Simulation summary

r2SCAN with HSE06 band edges predicts that a substitutional Sn impurity at the As site (SnAs) in icosahedral boron arsenide (B$_6$As) (optimal growth conditions for forming the defect) (remark: further charges may be stable) has a formation energy with Fermi level at valence band top (charge 0) of 2.29 eV and a formation energy with Fermi level at valence band top (charge -1) of 3.56 eV.

r2SCAN+rVV10 predicts that trigonal Sr$_2$CaBi$_2$ (space group P$\bar{3}$m1) has a highest phonon frequency of 169 cm-1, a highest longitudinal phonon frequency at gamma of 153 cm-1, a mean phonon frequency of 93 cm-1, a Debye temperature of the mean phonon frequency of 178 K, a widest phonon gap of 0 cm-1 and a zero point energy of 17.3 meV/atom.

r2SCAN gives Zr2Ni9Cu (space group P4/mmm) a formation energy of -0.24 eV/atom.

r2SCAN predicts that orthorhombic Y$_3$Ag$_5$Zn$_6$ (space group Immm) has an interband ε2 (0.5 eV) of 109, an interband ε2 (0.75 eV) of 59, an interband ε2 (1 eV) of 47, an interband ε2 (1.25 eV) of 35, an interband ε2 (1.5 eV) of 23 and an interband ε2 (2 eV) of 13.

rev-vdW-DF2 gives trigonal AlGeS$_3$ (space group P$\bar{3}$1m) a lowest optical phonon at the zone centre (negative if imaginary) of 101.9 cm⁻¹.

r2SCAN+rVV10 predicts that NaLiCeCl6 (space group P-31c) has an energy above hull of 4 meV/atom, a cohesive energy of 3.89 eV/atom and a density of 2.79 g/cm³.

r2SCAN gives GdLuO3 (space group Pnma) a distance to the next valence band of its spin of 0.00 eV.

HSE06 gives triclinic C$_6$H$_{12}$O$_{12}$·2H$_2$O (space group P$\bar{1}$) a calculated band gap of 6.85 eV.

r2SCAN+rVV10 gives I41/amd YPO4(100) on F-43m NbRuSb(110) a work of separation of 1.55 J/m², a shortest distance across of 2.11 Å and an interface dipole of -0.179 eV.

r2SCAN predicts that tetragonal ScTa$_2$Al$_4$ (space group I4/mmm) has a shear modulus of 90.7 GPa, a Young's modulus of 222 GPa, a Poisson ratio of 0.22, a density of 6.92 g/cm³, a hydrostatic bulk modulus of 132 GPa and a universal anisotropy index of 0.32.

r2SCAN with HSE06 band edges gives a substitutional C impurity at the O site (CO) in scheelite-type CaMoO$_4$ (remark: further charges may be stable) a zero phonon line (electron capture at charge +4) of 2.53 eV, a relaxation energy (electron capture at charge +4) of 0.84 eV, a mean phonon energy (electron capture at charge +4) of 73 meV, a lower bound on the Huang Rhys factor (electron capture at charge +4) of 11.5, a classical barrier to nonradiative capture (electron capture at charge +4) of 0.85 eV and an emission peak if radiative (electron capture at charge +4) of 1.69 eV.

r2SCAN+rVV10 predicts that monoclinic Ga$_2$AlAsTe$_3$ (space group Cm) (300 K) has a median speed (heat carriers along the best direction) of 1.4 km/s and a median lifetime (heat carriers along the best direction) of 20 ps.